Simulation summary

ZnCu2O3 (space group Pmmn, No. 59) | DFT (r2SCAN) | vibrational entropy (50 K): 10.2 J/(mol K) | vibrational entropy (100 K): 36.0 J/(mol K) | vibrational entropy (200 K): 90.6 J/(mol K) | vibrational entropy (298 K): 135.0 J/(mol K) | vibrational entropy (600 K): 228.6 J/(mol K) | vibrational entropy (1000 K): 303.0 J/(mol K)
γ′-Ni3Al (space group Pm-3m) | PBEsol+DMFT | electronic heat capacity coefficient γ: 21.192 mJ/(mol K²) [observed: Sommerfeld coefficient = 35.732 mJ/(mol K²)]
Ba5Pb4SbO15 (space group C2/m) | DFT (r2SCAN) | energy above hull: 1 meV/atom | cohesive energy: 4.69 eV/atom | states at Fermi level: 0.05 per eV per atom | unenhanced Sommerfeld coefficient: 3.0 mJ/(mol K²) | density: 7.97 g/cm³ | formation energy with spin-orbit coupling: -1.983 eV/atom
orthorhombic perovskite TiCaO3 | PBEsol, harmonic | ratio of the lowest phonon gap's upper edge to its lower (1 if there is no gap) by PBEsol: 1.32 | zero-point energy by PBEsol: 62.9 meV per atom | vibrational entropy at 298 K by PBEsol: 96.5 J/(mol K) [observed: standard entropy = 93.8 J/(mol K) (298 K)]
GaRhV2 (space group P4/mmm, No. 123) | DFT (r2SCAN) | energy above hull: 70 meV/atom | cohesive energy: 4.81 eV/atom | states at Fermi level: 1.12 per eV per atom | unenhanced Sommerfeld coefficient: 10.52 mJ/(mol K²) | density: 8.32 g/cm³
ordered Hg0.25Zn0.75Te (space group Pmn2_1, No. 31) | r²SCAN+rVV10 | vibrational entropy (50 K): 17.2 J/(mol K) | vibrational entropy (100 K): 38.8 J/(mol K) | vibrational entropy (200 K): 68.8 J/(mol K) | vibrational entropy (298 K): 87.6 J/(mol K) | vibrational entropy (600 K): 122.0 J/(mol K) | vibrational entropy (1000 K): 147.2 J/(mol K)
Y7LaO12 (space group C2/c, No. 15) | DFT (r2SCAN) | vibrational entropy (50 K): 22 J/(mol K) | vibrational entropy (100 K): 92 J/(mol K) | vibrational entropy (200 K): 264 J/(mol K) | vibrational entropy (298 K): 412 J/(mol K) | vibrational entropy (600 K): 724 J/(mol K) | vibrational entropy (1000 K): 970 J/(mol K)
PdNb3 (space group Pm-3n, No. 223) | PBEsol+DMFT | electronic heat capacity coefficient γ: 11.396 mJ/(mol K²)
BiAlAu5 (space group P4/mmm, No. 123) | DFT (r2SCAN) | energy above hull: 101 meV/atom | cohesive energy: 3.34 eV/atom | states at Fermi level: 0.32 per eV per atom | unenhanced Sommerfeld coefficient: 5.32 mJ/(mol K²) | density: 14.46 g/cm³ | formation energy with spin-orbit coupling: -0.044 eV/atom
LaPdCuSb2 (space group P4/nmm) | DFT (r2SCAN) | energy above hull: 46 meV/atom | cohesive energy: 4.17 eV/atom | states at Fermi level: 0.48 per eV per atom | unenhanced Sommerfeld coefficient: 5.65 mJ/(mol K²) | density: 8.18 g/cm³ | formation energy with spin-orbit coupling: -0.763 eV/atom
Cs2AgNbS4 (space group Fddd) | r²SCAN+rVV10 | isochoric heat capacity (50 K): 87.2 J/(mol K) | isochoric heat capacity (100 K): 132.8 J/(mol K) | isochoric heat capacity (200 K): 170.4 J/(mol K) | isochoric heat capacity (298 K): 184.8 J/(mol K) | isochoric heat capacity (600 K): 195.2 J/(mol K) | isochoric heat capacity (1000 K): 198.4 J/(mol K)
IrFeYSi2 (space group I-4m2, No. 119), under biaxial strain of +1% in the (001) plane | PBEsol+DMFT | electronic heat capacity coefficient γ: 5.915 mJ/(mol K²)
Zr2TiPt4Si4 (space group Immm), +2.4% uniaxial strain along [010], other dimensions held | PBEsol+DMFT | electronic heat capacity coefficient γ: 6.03 mJ/(mol K²)
MgAl5 (space group P-6m2) | DFT (r2SCAN) | energy above hull: 66 meV/atom | cohesive energy: 3.22 eV/atom | states at Fermi level: 0.34 per eV per atom | unenhanced Sommerfeld coefficient: 4.86 mJ/(mol K²) | density: 2.61 g/cm³
ZnAuCoNb (space group P4mm, No. 99) | DFT (r2SCAN) | energy above hull: 38 meV/atom | cohesive energy: 4.17 eV/atom | states at Fermi level: 0.40 per eV per atom | unenhanced Sommerfeld coefficient: 3.76 mJ/(mol K²) | density: 11.59 g/cm³ | formation energy with spin-orbit coupling: -0.169 eV/atom
Ga4Zn3IrCa2 (space group P-4m2, No. 115) | DFT (r2SCAN) | energy above hull: 65 meV/atom | cohesive energy: 3.14 eV/atom | states at Fermi level: 0.38 per eV per atom | unenhanced Sommerfeld coefficient: 8.9 mJ/(mol K²) | density: 6.71 g/cm³ | formation energy with spin-orbit coupling: -0.433 eV/atom